Within r2SCAN+U, BiMnGaO₅ (Pbam) is found to have a second-order elastic constant C44 of 63.0 GPa, a second-order elastic constant C55 of 88.7 GPa and a second-order elastic constant C66 of 84.4 GPa.

TaNb₂Ga (P4/mmm) was studied in DFT-r2SCAN, where its 5d-projected local density of states at the Fermi level per eV per tantalum atom equals 0.34, its 4d-projected local density of states at the Fermi level per eV per niobium atom equals 0.53, its 4s-projected local density of states at the Fermi level per eV per gallium atom equals 0.017 and its 4p-projected local density of states at the Fermi level per eV per gallium atom equals 0.089.

C₁₇H₁₀F₆N₂NiOS₂ (P1̄) was studied in r2SCAN+rVV10, where its d_NN(N–H) equals 1.02 angstrom, its d_NN(H–C) equals 1.08 angstrom, its d_NN(C–O) equals 1.23 angstrom, its d_NN(N–C) equals 1.32 angstrom, its d_NN(C–F) equals 1.34 angstrom and its minimum C–C interatomic distance equals 1.37 angstrom.

Within DFT-r2SCAN, MnCoAl12 (Amm2) (remark: metallic, and in good metals electrons carry most of the heat) is found to have a K/G of 1.69, a P-wave velocity V_P of 7.40 km/s, a transverse wave speed c_T of 4.26 km/s, a v_m of 4.73 km/s, a characteristic Debye temperature Θ of 573 K and a minimum lattice thermal conductivity of 1.5 W m-1 K-1.

Co₄Si (I4/m) was studied in DFT-r2SCAN, where its second-order elastic constant C11 equals 255 GPa, its second-order elastic constant C12 equals 152 GPa, its second-order elastic constant C13 equals 140 GPa, its second-order elastic constant C33 equals 243 GPa, its second-order elastic constant C44 equals 124 GPa and its second-order elastic constant C66 equals 106 GPa.

Mn₂Zn₂C (P3̄m1) (double counting: fixed, bands: r2scan, kelvin: 600) was studied in r2SCAN+DMFT at 600 K with a fixed double counting, where its magnetic-ion character at the poorer band edge in DMFT, set to 0 if gapless or if a wide band determines the gap equals 0.00 %.

Within DFT-r2SCAN, Ti₂PtZn (I4/mmm) is found to have a V_zz at the Ti nucleus of 1.26 ×10²¹ V/m², an EFG asymmetry parameter η at the Ti site of 0.00, an absolute value of the nuclear quadrupole coupling constant of titanium of 7.53 MHz, a highest Ti NQR frequency of 1.61 MHz, a V_zz at the Zn nucleus of -3.95 ×10²¹ V/m² and an EFG asymmetry parameter η at the Zn site of 0.00.

Within r2SCAN+SOC, TbIrSi₃ (I4mm) (remark: The undoped crystal's own electrons and holes change the coefficient by 10 μV/K or more up to 10²¹ per cm³ at 300 K, up to 10²¹ at 600 K and up to 10²¹ at 900 K, and the second set's often at heavier doping and lower temperature too. Those values hang on the overlap, and on giving electrons and holes the same relaxation time. In the DFT code and without spin-orbit coupling, HSE06 gives these bands no gap) is found to have an intrinsic carrier density at 300 K of 3.4e+21 cm^-3, an intrinsic carrier density at 600 K of 3.4e+21 cm^-3 and an intrinsic carrier density at 900 K of 3.5e+21 cm^-3.

Within DFT-r2SCAN, LaInS₃ (Pnma) is found to have an optical permittivity ε_opt of 8.03, a phonon contribution to the static permittivity of 16.0, a RI of 2.83, a double refraction of 0.056, a below-gap reflectance of 0.229 and an α_e of 18.6 Å³ per formula unit.

Sc2AlN (P63/mmc) was studied in DFT-r2SCAN, where its second-order elastic constant C11 equals 223 GPa, its second-order elastic constant C12 equals 60.8 GPa, its second-order elastic constant C13 equals 53.1 GPa, its second-order elastic constant C33 equals 240 GPa and its second-order elastic constant C44 equals 81.3 GPa.

HfPtPdZn (I4̄m2) was studied in DFT-HSE06, where its density of states within about 0.2 eV of the Fermi energy equals 0.171 states/eV per atom, its avg. Fermi velocity v_F equals 3.322 10⁵ m/s, its polycrystalline shear modulus in the Voigt-Reuss-Hill approximation equals 56.00 GPa, its Young's modulus E in the Hill approximation equals 152.0 GPa, its single-crystal elastic constant C11 equals 199.3 GPa and its single-crystal elastic constant C12 equals 159.5 GPa.

Within M11-L, ordered Ca₀.₂₅Sr₀.₇₅S (P4/mmm) is found to have a reciprocal of the direction-averaged inverse hole effective mass of 0.646 m0.